Computed values

According to r²SCAN with HSE06 band edges, an O-site vacancy in barium aluminum borate difluoride (space group P6̄2c, no. 190) (remark: further charges may be stable) has a trap level Et − Ev (+2/0) of 3.91 eV, a trap depth Ec − Et (+2/0) of 4.39 eV, a trap level Et − Ev (0/-1) of 7.50 eV and a trap depth Ec − Et (0/-1) of 0.80 eV.
At the r²SCAN+rVV10 with HSE06 band edges level, the orthorhombic NaMgF₃(101)/orthorhombic Y₃TaO₇(010) interface shows a ΔEv (NaMgF₃ relative to Y₃TaO₇) of -3.38 eV and a ΔEc (NaMgF₃ relative to Y₃TaO₇) of 1.17 eV.
According to r²SCAN+U, MoO₈Sr₄V (space group C2/m, no. 12) has an n-type DOS effective mass of 5.5 m₀, a Nc at 300 K of 3.2e+20 cm^-3, a CB1–CB2 separation within the CBM spin channel of 0.00 eV, a hole mass of 2.9 m₀, a hole density-of-states effective mass of 7.7 m₀ and a Nv at 300 K of 5.3e+20 cm^-3.
At the DFT (r2SCAN) level, NiPd₇Te (space group Amm2, no. 38) shows a mass density of 10.66 g/cm3, an E_compound − E_competing phases of 38 meV per atom, an E_coh per atom of 4.07 eV/atom and a N(EF) of 0.52 per eV per atom.